DFT results

Crystal & Symmetry & Functional & Remark & Bulk modulus [GPa] \\
\hline
Bi7Rh7V6 & R3, no. 146 & DFT (LDA) & - & 145 \\
CuHg6 & R-3m, no. 166 & DFT (PBEsol) & doubtful: it relaxed to a cell whose proportions differ from the given one's by over 8% & 107 \\